We ran DFT (r2SCAN) on sodium aluminum molybdate (NaAlMo$_{2}$O$_{8}$) (P-3m1, trigonal) and found that its energy above the ground-state hull is 8 meV atom⁻¹, its cohesive energy E$_{c}$ is 5.62 eV/atom and its density ρ is 3.68 g/cm3. In experiments on NaAlMo2O8 (monoclinic, C2/c), the density is 3.638 g/cm³ (theoretical density from crystal structure).